Simulation summary

Formula & Symmetry & Functional & Average volume per atom [Å3/atom] \\
\hline
tetragonal CaLaN & No. 129 & r2SCAN+rVV10 & 24.6 \\
hexagonal Ca2LaSi6 & No. 191 & DFT-r2SCAN & 20.9 \\